Task: estimate the r2SCAN meta-GGA result for tetragonal PtMn₄ (I4/m) (remark: not the ground state; doubtful).
Answer: index of refraction n for 589 nm light 3.800 and index of refraction n for 193 nm light 1.146

Task: estimate the r2SCAN meta-GGA result for tetragonal Mn₃NiAl₄ (P4/mmm).
Answer: net magnetization 0.37 Bohr magnetons per atom

Q: What does perturbation theory (r2SCAN) give for β-As2Te3 (R-3m) (temperature: 600, bands: hse06, carriers: electrons, doping: 19)?
A: The ion-clamped dielectric constant passed to AMSET is 49.4.

Q: What does r2SCAN with HSE06 band edges give for S on the Te site (STe) in monoclinic LaCuTeS (P2₁/c) (Δμ at the growth limit of lowest defect ΔH_f)?
A: The defect formation energy ΔH_D,q (q = 0, E_F = E_V) is 0.30 eV.